Simulation summary

Formula & Space group & System & Theory & Result \\
\hline
trigonal Sc₂Rh₃In & P3̄m1 & - & DFT-r2SCAN & bulk modulus K 160 GPa \\
WSTe/MoₓW₁₋ₓS₂ (x = 0.25) van der Waals heterostructure & - & - & HSE06 with r²SCAN's spin-orbit shift & calculated band gap Eg of Mo₀.₂₅W₀.₇₅S₂ 2.05 eV; calculated band gap Eg of WSTe 1.65 eV \\
BaZnS2 & Pnma & holes & r²SCAN + spin-orbit coupling & thermopower at room temperature for a doping level of 1e+18 cm⁻³ 526 μV/K; thermopower at room temperature for a doping level of 1e+19 cm⁻³ 330 μV/K; thermopower at room temperature for a doping level of 1e+20 cm⁻³ 152 μV/K; thermopower at room temperature for a doping level of 1e+21 cm⁻³ 40 μV/K \\
monoclinic Cd₃Ga₃Bi₃SeS₂ & Cm & - & rVV10 & near-Fermi-level density of states (DOS, window half-width ≈ 0.4 eV) 0.070 states/eV per atom \\